First-principles data

According to DFT-HSE06, BaCa3S4 (Cmmm) has a unit cell volume of 409.7 Å³ and a number of formula units Z of 2.
According to DFT-r2SCAN, Mg<sub>4</sub>Sb<sub>2</sub>O (I4/mmm, #139) has a volume of the unit cell (14 atoms) of 269.0 Å³ and a volume per atom of 19.21 Å³.
At the optB86b-vdW level, Ge<sub>2</sub>Sb<sub>2</sub>Se<sub>3</sub>S<sub>2</sub> (Cm, #8) shows a unit cell volume (18 atoms) of 432.0 Å³.
At the HISS level, V<sub>3</sub>Mo<sub>3</sub>Al<sub>2</sub>C<sub>4</sub> (P-3m1, #164) shows a cell volume of 135.5 Å³ and a number of formula units Z of 1.